Simulation summary

With DFT-r2SCAN, we obtain for tetragonal CaIn2Ga intermetallic (space group P4/mmm) a real relative permittivity (n² − k²) at 633 nm of -27 and an ε2 at 633 nm of 16.
Calculations on monoclinic La6P2Te3S (space group C2/m) with r2SCAN+rVV10 yield a real relative permittivity (n² − k²) at 633 nm of 3.7 and an ε2 at 633 nm of 1.9.
Calculations on tetragonal ZrPd4In3 intermetallic (space group P4/mmm) with DFT-r2SCAN yield a real relative permittivity (n² − k²) at 633 nm of 5.8 and an ε2 at 633 nm of 13.
With DFT-r2SCAN, we obtain for tetragonal ScTi2Co2 intermetallic (space group P4/mbm) a real relative permittivity (n² − k²) at 633 nm of 5.7 and an ε2 at 633 nm of 23.
With DFT-r2SCAN, we obtain for cubic NiPtZnIn intermetallic (space group F-43m) a real relative permittivity (n² − k²) at 633 nm of 0.45 and an ε2 at 633 nm of 11.
With DFT-r2SCAN, we obtain for rhombohedral Sc3RuZn8 intermetallic (space group R3m) a real relative permittivity (n² − k²) at 633 nm of -0.02 and an ε2 at 633 nm of 21.
Calculations on NbRhAs (space group Pnma) with DFT-r2SCAN yield a real relative permittivity (n² − k²) at 633 nm of 8.4 and an ε2 at 633 nm of 26.
Calculations on cubic Ba2RhHfO6 (barium rhodium hafnium oxide) (space group Fm-3m) with DFT-r2SCAN yield a real relative permittivity (n² − k²) at 633 nm of 5.6 and an ε2 at 633 nm of 1.5.